formula, symmetry, system, method, remark, result
Au₃Ba₂PdSb₄, "P4̄m2, #115", -, r2SCAN+rVV10, -, mass density 9.39 g/cm³
AlO₆TeY, "P3̄1c, #163", point defect Al_{Y}, r2SCAN with HSE06 band edges, further charges may be stable, transition level ε(0/1+) measured from the VBM 1.23 eV; transition level ε(0/1+) measured down from the CBM 4.41 eV
La2NiIr, Amm2, -, DFT (r2SCAN), -, mass density 9.38 g/cm³; E_compound − E_competing phases 27 meV atom⁻¹; cohesive energy of the solid 5.46 eV atom⁻¹; D(E_F) 0.59 per eV per atom
Cu₆MnZn₅, "Immm, #71", -, DFT (r2SCAN), -, μ_Mn 3.93 μ_B
Ag₂BaIn₄Pt, "R3̄m, #166", -, DFT (r2SCAN), -, indium 5s occupation number per atom 1.3; DOS-weighted average of E − E_F over occupied In 5s states -5.58 eV; indium 5p occupation number per atom 2.3; DOS-weighted average of E − E_F over occupied In 5p states -3.09 eV
AcO₁₂Pa₃Rb₄, "Im3̄m, #229", -, DFT (r2SCAN), -, ε_2^inter(3 eV) 0.16; ε_2^inter(5 eV) 2.4
CrPtSe₄, "C2/m, #12", -, r2SCAN+rVV10, -, mean Pt Bader volume 17.6 Å^3; mean Cr Bader volume 10.5 Å^3; mean Se Bader volume 23.9 Å^3
BNiO₄Y, "Pnma, #62", -, r2SCAN+U, -, calculated electronic band gap 3.76 eV
amorphous HZO (Hf:Zr = 88:12), -, -, r2SCAN+rVV10, a learned potential made the glass, "vibrational specific heat (harmonic, T = 100 K) 0.118 kJ/(kg K); vibrational specific heat (harmonic, T = 150 K) 0.177 kJ/(kg K); vibrational specific heat (harmonic, T = 200 K) 0.224 kJ/(kg K); vibrational specific heat (harmonic, T = 250 K) 0.258 kJ/(kg K); vibrational specific heat (harmonic, T = 300 K) 0.284 kJ/(kg K); vibrational specific heat (harmonic, T = 400 K) 0.316 kJ/(kg K)"
Ba₆F₂₆Zn₇, "C2/m, #12", -, DFT (r2SCAN), -, Δa/a (%) per 1% ΔV/V 0.40; axial strain ε_b (%) at a volume strain of 1% 0.22; percent change in lattice parameter c per 1% change in volume 0.28
Sc2CoZn, Cmcm, -, DFT (r2SCAN), -, magnetic ordering temperature in the mean-field approximation 493 K; Weiss temperature 493 K
P-6m2 WC(10-10) on I41/amd Mo2N(001), -, -, r2SCAN+rVV10, -, work of separation (WoS) 4.35 J/m²; shortest distance across the interface 2.00 angstrom; work function of WC minus that of Mo₂N 1.80 eV